Mn₃B₄ [Immm] by PBEsol+DMFT -> Sommerfeld coefficient 63.602 mJ/(mol K²)
NbW₂C₂N [Amm2] by PBEsol+DMFT -> Sommerfeld coefficient 1.944 mJ/(mol K²)
CsRh₂As₂ [I4/mmm] by PBEsol+DMFT -> Sommerfeld coefficient 3.660 mJ/(mol K²)
Ni2CuSe6 [C2/m], +1% uniaxial strain along [010] by PBEsol+DMFT -> Sommerfeld coefficient 12.078 mJ/(mol K²)